| Formula | Space group | Functional | Result |
|---|---|---|---|
| orthorhombic Na4Hg2SbAs | Amm2 | PET-MAD-S 1.6 (machine-learned potential) | unit cell volume (16 atoms) 413.2 Å³; volume per atom 25.83 Å³ |
| trigonal LaGaSn | P3m1 | r²SCAN | unit cell volume (3 atoms) 81.36 Å³ |